Simulation summary

According to r2SCAN, Rb2LiAlF6 [P-3m1, #164] has a unit cell volume of 146.0 Å³, a number of atoms in the cell of 10 and a volume per atom of 14.60 Å³.

At the r2SCAN level, Mo2SiGe3 [Amm2] shows a unit cell volume (12 atoms) of 175.4 Å³.

According to r2SCAN, YPd6Sn [P4/mmm, #123] has a unit cell volume (8 atoms) of 132.9 Å³ and a volume per atom of 16.61 Å³.

At the PET-OMat-S (machine-learned potential) level, BaAu2 [P6/mmm] shows a unit cell volume (Z = 1) of 88.15 Å³ and a volume per atom of 29.38 Å³.

According to PBEsol, La2PbSnO6 [R-3, #148] has a unit cell volume (hexagonal axes) of 476.4 Å³ and a number of formula units Z of 3.

At the SevenNet-l3i5 (machine-learned potential) level, IrCo3Si4 [R3] shows a cell volume V (hexagonal axes, 24 atoms) of 278.8 Å³ and a volume per atom of 11.62 Å³.

According to r²SCAN+rVV10, Cs3Mo5RuSb3Se3 [Amm2, #38] has a unit cell volume (30 atoms) of 985.5 Å³ and a volume per atom of 32.85 Å³.

According to rVV10, Sn4SSeTe2 [Pm, #6] has a unit cell volume of 249.7 Å³ and a number of formula units Z of 1.

According to PBEsol, BZrN2Cl [I-4m2, #119] has a unit cell volume of 135.3 Å³ and a number of atoms in the cell of 10.

According to r2SCAN, Ir8Te3S9 [P1, #1] has a unit cell volume of 352.5 Å³ and a number of formula units Z of 1.

At the LDA level, Ca2FeI6 [Fm-3m] shows a unit cell volume (Z = 4) of 1103 Å³.

At the AM05 level, NiB2SiO6 [R-3, #148] shows a cell volume (hexagonal axes, Z = 3) of 240.7 Å³.

At the PBEsol level, AgBC4P3N [R3m, #160] shows a volume of the unit cell (hexagonal axes) of 725.1 Å³ and a number of atoms in the cell of 30.

According to N12, ordered HgAl2.5In1.5Sb4Te [Pm, #6] has a unit cell volume (20 atoms) of 631.5 Å³.

According to PBEsol, TiC [P63mc, #186] has a volume of the conventional unit cell of 92.20 Å³ and a number of formula units Z of 4.

According to r²SCAN+rVV10, VPtS4 [P-3m1, #164] has a cell volume V (Z = 1) of 110.8 Å³.

At the r2SCAN level, MgAl2SiO6 [R3, #146] shows a unit-cell volume (hexagonal axes, Z = 3) of 255.3 Å³.

At the r2SCAN level, ScZr4N5 [Immm, #71] shows a unit-cell volume of 238.2 Å³ and a number of formula units Z of 2.

At the LDA level, rutile NbO2 [P42/mnm, #136] shows a unit cell volume (Z = 2) of 68.65 Å³.

At the PBEsol level, TaNbN2 [Amm2, #38] shows a unit-cell volume of 250.6 Å³ and a number of formula units Z of 6.

At the rev-vdW-DF2 level, InB5N3P3 [P3m1] shows a volume of the unit cell of 122.8 Å³ and a number of atoms in the cell of 12.

According to PBEsol, CsHgGaF6 [P312] has a cell volume V of 178.4 Å³ and a number of formula units Z of 1.

According to r2SCAN, LaTi6Rh4 [P4/nmm, #129] has a volume of the conventional unit cell (Z = 2) of 374.4 Å³.

According to r2SCAN, TaRhP [Pnma, #62] has a conventional cell volume (Z = 4) of 168.7 Å³.